DFT results

HfZrCSi in P4/mmm, no. 123 by PBEsol -> cell volume V (4 atoms) 62.58 Å³
wurtzite GaSb in P63mc by r²SCAN -> cell volume V (Z = 2) 115.3 Å³
PbSi4C5 in Imm2, no. 44 by GFN1-xTB (tight binding) -> cell volume V (Z = 2) 243.9 Å³
CsCdGaS3 in P2221, no. 17 by r²SCAN -> cell volume V 357.8 Å³, number of atoms in the cell 12, volume per atom 29.82 Å³
Cs2AuP in Cmcm, no. 63 by LDA -> cell volume V (16 atoms) 506.4 Å³
RbTlZn2As2 in P-3m1, no. 164 by PET-OMat-S (machine-learned potential) -> cell volume V (Z = 1) 167.9 Å³
AgTaW2 in Cmm2, no. 35 by EAM (force field) -> cell volume V 136.2 Å³, number of atoms in the cell 8
NaCa2Ni2V2O8(AsO4) in P21/c, no. 14 by r²SCAN+U -> cell volume V (Z = 4) 994.4 Å³, volume per atom 12.43 Å³